- NbRuPd (C2/m, #12): r2SCAN energy above hull 77 meV/atom, cohesive energy 5.89 eV/atom, states at Fermi level 0.52 per eV per atom, unenhanced Sommerfeld coefficient 3.69 mJ/(mol K²), density 10.81 g/cm³
- MgRh3In2 (Cmmm, #65): PBEsol+DMFT electronic heat capacity coefficient γ 3.654 mJ/(mol K²)
- Ba3Sr3ZnIn2 (P-62m, #189): r2SCAN energy above hull 100 meV/atom, cohesive energy 2.23 eV/atom, states at Fermi level 0.90 per eV per atom, unenhanced Sommerfeld coefficient 19.17 mJ/(mol K²), density 4.24 g/cm³
- MnCuAu2 (P4/mmm, #123): r2SCAN energy above hull 23 meV/atom, cohesive energy 3.69 eV/atom, states at Fermi level 0.31 per eV per atom, unenhanced Sommerfeld coefficient 2.88 mJ/(mol K²), density 13.74 g/cm³, formation energy with spin-orbit coupling -0.215 eV/atom
- LaRh2Si2 (I4/mmm, #139): PBEsol+DMFT electronic heat capacity coefficient γ 7.465 mJ/(mol K²)
- amorphous Si53Al40Zr7 oxide: r²SCAN+rVV10 (remark: a learned potential made the glass) vibrational entropy at 300 K 1.72 k_B per atom, zero-point energy 96.9 meV/atom
- DyFeAl4 (Pmma, #51): r²SCAN+DMFT at 600 K with a fixed double counting (remark: 4f levels left out) magnetic ions' share of the states at the poorer edge of the gap by DMFT, taken as 0 if there is no gap or a wide band sets it 0.00 %, electronic heat capacity coefficient by DMFT 7.62 mJ/(mol K²)
- NiIr (P4/mmm): r2SCAN energy above hull 71 meV/atom, cohesive energy 5.84 eV/atom, states at Fermi level 0.86 per eV per atom, unenhanced Sommerfeld coefficient 4.06 mJ/(mol K²), density 16.72 g/cm³, formation energy with spin-orbit coupling 0.033 eV/atom